Computed values

According to DFT (r2SCAN), hexagonal GdBiO3 in #194 has a conventional cell volume (10 atoms) of 166.8 Å³ and a volume per atom of 16.68 Å³.
At the r²SCAN+rVV10 level, tetragonal Cs2Zn25Te26 in #115 shows a conventional cell volume of 1532 Å³ and a number of atoms in the cell of 53.
At the DFT (r2SCAN) level, Sr2Pt11Au6 in R-3m shows a conventional cell volume (hexagonal axes, Z = 3) of 1051 Å³.
At the DFT-PBE level, cubic Co in #225 (remark: doubtful) shows a conventional cell volume (4 atoms) of 41.22 Å³ and a volume per atom of 10.31 Å³.
According to DFT-PBEsol, tetragonal BaCdPt2Ga in #119 (remark: doubtful: it relaxed to a cell whose proportions differ from the given one's by over 8%) has a conventional cell volume of 219.5 Å³ and a number of atoms in the cell of 10.
According to DFT (r2SCAN), SrMgSi2O6 in P-1 has a conventional cell volume (Z = 3) of 375.3 Å³ and a volume per atom of 12.51 Å³.
According to DFT (r2SCAN), La2Ru2Zn in Immm has a conventional cell volume of 213.8 Å³ and a number of formula units Z of 2.
At the mBEEF level, orthorhombic Cd3HgSe4 in #38 shows a conventional cell volume of 470.3 Å³ and a number of formula units Z of 2.
At the vdW-DF-cx level, CsInClBr in P4mm shows a conventional cell volume of 128.4 Å³ and a number of formula units Z of 1.
At the DFT (r2SCAN) level, Fe6CoGe in R-3m shows a conventional cell volume (hexagonal axes, 24 atoms) of 283.7 Å³.
According to DFT (r2SCAN), monoclinic W15InB16 in #5 has a conventional cell volume (Z = 2) of 671.4 Å³ and a volume per atom of 10.49 Å³.
According to r²SCAN+U, orthorhombic MnPaF7 in #74 has a conventional cell volume of 711.4 Å³ and a number of atoms in the cell of 36.